First-principles data

crystal  space group  case  functional  result
tetragonal AuGePd5  P4/mmm, #123  -  r2SCAN  mean Bader basin volume (Pd) 16.3 Å³; mean Bader basin volume (Au) 17.9 Å³; mean Bader basin volume (Ge) 12.1 Å³
β-CuNb2O6  -  T = 600 K  r2SCAN  lattice thermal conductivity 2.7 W/(m K); isotopically pure lattice thermal conductivity 2.7 W/(m K); lattice thermal conductivity in 100 nm grains 2.4 W/(m K); lattice thermal diffusivity 0.79 mm²/s; isochoric heat capacity 3.37 MJ/(m³ K); heat capacity weighted anharmonic linewidth percent of frequency 4.4